Crystal & Symmetry & Case & Functional & Remark & Result \\
\hline
2H β-GaSe & - & S at the Se position, in the growth that favours it most & r2SCAN+rVV10 with HSE06 band edges & - & formation energy with Fermi level at valence band top (charge 0) 0.05 eV; formation energy with Fermi level at valence band top (charge -2) 4.39 eV \\
SrSnO3 & Imma & Al at the Sn position, in the growth that favours it most & r2SCAN with HSE06 band edges & further charges may be stable; The perfect crystal gains by a distortion that a defect or a carrier set off in another calculation, so it is probably unstable at 0 K, and these numbers are for the undistorted form & formation energy with Fermi level at valence band top (charge -1) 2.65 eV \\
GaPoBr & P2_1/c & Si at the Ga position, in the growth that favours it most & r2SCAN+rVV10 with HSE06 band edges & - & formation energy with Fermi level at valence band top (charge +1) -0.31 eV; formation energy with Fermi level at valence band top (charge 0) 1.21 eV; formation energy with Fermi level at valence band top (charge -1) 2.98 eV \\
Zn2As2O7 & C2/c & H interstitial defect, in the growth that favours it most & r2SCAN with HSE06 band edges & - & formation energy with Fermi level at valence band top (charge +1) -1.87 eV; formation energy with Fermi level at valence band top (charge -1) 5.09 eV \\
Ca(OH)Cl & P6_3mc & Ca self-interstitial, in the growth that favours it most & r2SCAN with HSE06 band edges & further charges may be stable & formation energy with Fermi level at valence band top (charge +2) -4.62 eV; formation energy with Fermi level at valence band top (charge 0) 4.17 eV \\
Ba2MgBiSb & Cmc21 & Mg vacancy, in the growth that favours it most & r2SCAN+rVV10 with HSE06 band edges & - & formation energy with Fermi level at valence band top (charge -1) 2.09 eV; formation energy with Fermi level at valence band top (charge -2) 2.45 eV \\
Zn3BeSe4 & I-42m & Se-on-Zn antisite defect, site 4d at 0 0.5 0.25, in the growth that favours it most & r2SCAN with HSE06 band edges & further charges may be stable & formation energy with Fermi level at valence band top (charge +2) 0.99 eV; formation energy with Fermi level at valence band top (charge +1) 1.22 eV; formation energy with Fermi level at valence band top (charge 0) 1.93 eV; formation energy with Fermi level at valence band top (charge -1) 3.89 eV; formation energy with Fermi level at valence band top (charge -2) 5.91 eV \\
Cs2TeI6 & Fm-3m & interstitial I, in equilibrium with the phases into which the crystal would decompose & r2SCAN+rVV10 with HSE06 band edges & - & formation energy with Fermi level at valence band top (charge +1) 0.59 eV; formation energy with Fermi level at valence band top (charge 0) 1.76 eV; formation energy with Fermi level at valence band top (charge -1) 3.45 eV \\
chalcopyrite CuGaSe2 & - & Se-on-Ga antisite defect, in the growth that favours it most & r2SCAN with HSE06 band edges & - & formation energy with Fermi level at valence band top (charge +1) 1.12 eV; formation energy with Fermi level at valence band top (charge 0) 1.59 eV; formation energy with Fermi level at valence band top (charge -1) 2.44 eV; formation energy with Fermi level at valence band top (charge -2) 4.06 eV; formation energy with Fermi level at valence band top (charge -3) 5.51 eV \\
Cu2In2TeS3 & C2 & N on Te's site, in the growth that favours it most & r2SCAN with HSE06 band edges & - & formation energy with Fermi level at valence band top (charge 0) 3.22 eV; formation energy with Fermi level at valence band top (charge -1) 3.26 eV \\
CaGa2S4 & Fddd & Ga on Ca's site, site 8a at 0.12 0.12 0.12, in the growth that favours it most & r2SCAN with HSE06 band edges & - & formation energy with Fermi level at valence band top (charge +1) 0.28 eV; formation energy with Fermi level at valence band top (charge 0) 1.65 eV; formation energy with Fermi level at valence band top (charge -1) 3.21 eV \\
rhombohedral SbI3 & R-3 & Mg on Sb's site, in equilibrium with the phases into which the crystal would decompose & r2SCAN+rVV10 with HSE06 band edges & further charges may be stable & formation energy with Fermi level at valence band top (charge -1) 1.30 eV \\
Hf7TiO16 & P1 & Ti vacancy, in the growth that favours it most & r2SCAN with HSE06 band edges & - & formation energy with Fermi level at valence band top (charge -4) 12.96 eV \\
YCuS2 & Pnma & S self-interstitial, in the growth that favours it most & r2SCAN with HSE06 band edges & further charges may be stable & formation energy with Fermi level at valence band top (charge 0) 1.32 eV; formation energy with Fermi level at valence band top (charge -2) 4.84 eV \\
PtO2 & P63mc & C on O's site, site 2b at 1/3 2/3 0.39, in equilibrium with the phases into which the crystal would decompose & r2SCAN+rVV10 with HSE06 band edges & further charges may be stable & formation energy with Fermi level at valence band top (charge 0) 5.83 eV; formation energy with Fermi level at valence band top (charge -1) 8.04 eV \\
BaAgScSe3 & P21/m & Sr on Ag's site, in the growth that favours it most & r2SCAN+rVV10 with HSE06 band edges & - & formation energy with Fermi level at valence band top (charge +1) 2.10 eV; formation energy with Fermi level at valence band top (charge 0) 3.49 eV \\
Ca11Al14O32 & C2 & La at the Ca position, site 4c at 0.13 0.36 0.39, in the growth that favours it most & r2SCAN with HSE06 band edges & further charges may be stable & formation energy with Fermi level at valence band top (charge +1) -3.65 eV \\
PrErH2Cl4 & P-6m2 & O on Cl's site, site 2i at 2/3 1/3 0.14, in equilibrium with the phases into which the crystal would decompose & r2SCAN+rVV10 with HSE06 band edges & - & formation energy with Fermi level at valence band top (charge +1) 0.01 eV; formation energy with Fermi level at valence band top (charge 0) 2.79 eV; formation energy with Fermi level at valence band top (charge -1) 5.63 eV \\
RbBe2P3O10 & C2/c & N at the O position, site 8f at 0.05 0.27 0.65, in the growth that favours it most & r2SCAN with HSE06 band edges & - & formation energy with Fermi level at valence band top (charge +1) 1.96 eV; formation energy with Fermi level at valence band top (charge 0) 2.11 eV; formation energy with Fermi level at valence band top (charge -1) 4.74 eV \\
Hg2BeTe3 & Cmc2_1 & N at the Te position, site 4a at 0 0.37 0.84, in the growth that favours it most & r2SCAN+rVV10 with HSE06 band edges & - & formation energy with Fermi level at valence band top (charge +1) 4.12 eV; formation energy with Fermi level at valence band top (charge 0) 3.73 eV; formation energy with Fermi level at valence band top (charge -1) 3.75 eV \\
Cu2MgSiTe3S & Cm & missing S atom, in the growth that favours it most & r2SCAN+rVV10 with HSE06 band edges & - & formation energy with Fermi level at valence band top (charge 0) 1.63 eV; formation energy with Fermi level at valence band top (charge -1) 2.91 eV; formation energy with Fermi level at valence band top (charge -2) 4.48 eV \\
LaAgOS & P4/nmm & N on O's site, in the growth that favours it most & r2SCAN with HSE06 band edges & The perfect crystal gains by a distortion that a defect or a carrier set off in another calculation, so it is probably unstable at 0 K, and these numbers are for the undistorted form & formation energy with Fermi level at valence band top (charge +2) 2.89 eV; formation energy with Fermi level at valence band top (charge -1) 4.31 eV \\
ordered Hg0.25Cd0.75Te & I-42m & F at the Te position, in the growth that favours it most & r2SCAN+rVV10 with HSE06 band edges & - & formation energy with Fermi level at valence band top (charge +1) 0.82 eV; formation energy with Fermi level at valence band top (charge -1) 2.32 eV \\
ordered AgIn0.5Ga0.5Se2 & I-4 & missing In atom, in the growth that favours it most & r2SCAN+rVV10 with HSE06 band edges & further charges may be stable & formation energy with Fermi level at valence band top (charge +3) 2.31 eV; formation energy with Fermi level at valence band top (charge +2) 2.05 eV; formation energy with Fermi level at valence band top (charge +1) 2.14 eV; formation energy with Fermi level at valence band top (charge -2) 3.23 eV; formation energy with Fermi level at valence band top (charge -3) 4.36 eV \\
AuSbO3 & C2/m & O self-interstitial, in equilibrium with the phases into which the crystal would decompose & r2SCAN with HSE06 band edges & further charges may be stable; The perfect crystal gains by a distortion that a defect or a carrier set off in another calculation, so it is probably unstable at 0 K, and these numbers are for the undistorted form & formation energy with Fermi level at valence band top (charge 0) 1.86 eV \\
Zn2GaO2N & Cmc2_1 & Mg at the Ga position, in equilibrium with the phases into which the crystal would decompose & r2SCAN with HSE06 band edges & - & formation energy with Fermi level at valence band top (charge 0) 2.98 eV; formation energy with Fermi level at valence band top (charge -1) 4.15 eV \\
Ga3AlN4 & Pm & Ga vacancy, site 1a at 0.5 0 0.67, in the growth that favours it most & r2SCAN with HSE06 band edges & - & formation energy with Fermi level at valence band top (charge +3) 5.12 eV; formation energy with Fermi level at valence band top (charge +2) 5.99 eV; formation energy with Fermi level at valence band top (charge 0) 7.00 eV; formation energy with Fermi level at valence band top (charge -1) 8.68 eV; formation energy with Fermi level at valence band top (charge -2) 10.77 eV; formation energy with Fermi level at valence band top (charge -3) 13.42 eV \\
Sr3As4 & Fdd2 & S at the As position, site 16b at 0.09 0.33 0.48, in the growth that favours it most & r2SCAN+rVV10 with HSE06 band edges & - & formation energy with Fermi level at valence band top (charge +1) 0.80 eV; formation energy with Fermi level at valence band top (charge -1) 1.84 eV \\
α-Si3N4 & P31c & interstitial P, in the growth that favours it most & r2SCAN with HSE06 band edges & further charges may be stable & formation energy with Fermi level at valence band top (charge -3) 18.71 eV \\
PtN2S2 & C2/m & Si at the N position, in equilibrium with the phases into which the crystal would decompose & r2SCAN+rVV10 with HSE06 band edges & - & formation energy with Fermi level at valence band top (charge +3) 4.63 eV; formation energy with Fermi level at valence band top (charge +2) 4.68 eV; formation energy with Fermi level at valence band top (charge +1) 4.34 eV; formation energy with Fermi level at valence band top (charge 0) 6.24 eV; formation energy with Fermi level at valence band top (charge -1) 8.35 eV \\
PbFCl-type NdOCl & - & missing Nd atom, in the growth that favours it most & r2SCAN with HSE06 band edges & - & formation energy with Fermi level at valence band top (charge +3) 1.99 eV; formation energy with Fermi level at valence band top (charge +2) 2.73 eV; formation energy with Fermi level at valence band top (charge +1) 3.69 eV; formation energy with Fermi level at valence band top (charge 0) 5.61 eV; formation energy with Fermi level at valence band top (charge -1) 7.23 eV; formation energy with Fermi level at valence band top (charge -2) 8.81 eV \\
Cu2HfTe2Se & C2/m & N at the Se position, in the growth that favours it most & r2SCAN with HSE06 band edges & - & formation energy with Fermi level at valence band top (charge 0) 1.80 eV; formation energy with Fermi level at valence band top (charge -1) 1.82 eV \\